{"formula": "TiNi6Si", "sg": "P4/mmm, No. 123", "xc": "HSE06", "lowest optical phonon at the zone centre (negative if imaginary) [cm⁻¹]": 146.2}
{"formula": "Sc3Pt2AuIn3", "sg": "P-62m, No. 189", "xc": "r2SCAN", "resistivity times mean free path along worst axis [×10⁻¹⁶ Ω m²]": 40.2}
{"formula": "Mg2AuAlO4", "sg": "P2/m, No. 10", "xc": "r2SCAN+rVV10", "volume [Å³ per atom]": 10.3}
{"formula": "Ba3Pt2Ag2Zn4", "sg": "P-3m1, No. 164", "xc": "r2SCAN", "reflectance (450 nm) [%]": 48, "reflectance (550 nm) [%]": 57, "reflectance (633 nm) [%]": 56, "reflectance (650 nm) [%]": 56}
{"formula": "tetragonal YOF", "sg": "P4/nmm, No. 129", "case": "point defect Zr_Y", "xc": "r2SCAN with HSE06 band edges", "zero phonon line (hole capture at charge 0) [eV]": 5.12, "relaxation energy (hole capture at charge 0) [eV]": 1.28, "mean phonon energy (hole capture at charge 0) [meV]": 64, "lower bound on the Huang Rhys factor (hole capture at charge 0)": 20.0, "classical barrier to nonradiative capture (hole capture at charge 0) [eV]": 2.90, "emission peak if radiative (hole capture at charge 0) [eV]": 3.85}
{"formula": "Ti2RuZn", "sg": "P4/mmm", "case": "Al substituting for Zn, 1 in 8", "xc": "PBEsol", "substitution energy [eV]": -0.27}
{"formula": "bismuthinite (Bi2S3)", "sg": "Pnma, No. 62", "xc": "r2SCAN+D3(BJ)", "lowest optical phonon at the zone centre (negative if imaginary) [cm⁻¹]": 18.73}
{"formula": "Fe6Zn", "sg": "I4/mmm", "xc": "r2SCAN", "volume [Å³ per atom]": 12.0}
{"formula": "La5Ag2Au5", "sg": "C2/m, No. 12", "xc": "r2SCAN", "states at the Fermi level [per eV per atom]": 0.64}
{"formula": "Ca5Rh2", "sg": "C2/c, No. 15", "case": "(1 0 0)-oriented surface, terminated by Ca over Rh", "xc": "r2SCAN", "work function [eV]": 2.68}
{"formula": "Ca4PdO6", "sg": "R-3c, No. 167", "xc": "r2SCAN", "isochoric specific heat at 298 K [J/(g K)]": 0.611}
{"formula": "Ca6Zn5Ga", "sg": "Cmmm, No. 65", "xc": "PBEsol", "volume [Å³ per atom]": 23.6}